Calculated properties

Formula & Symmetry & System & Functional & κ$_{L}$ ∥ a (within one 100 nm grain) [W/m-K] & Lattice thermal conductivity κ$_{L}$ of an individual 100 nm crystallite along the b axis [W/m-K] & c-axis lattice thermal conductivity of a single 100 nm grain [W/m-K] \\
\hline
ordered CdSe$_{0.8}$S$_{0.2}$ & P3m1 & for T = 300 K & r2SCAN+rVV10 & 2.8 & 2.8 & 1.8 \\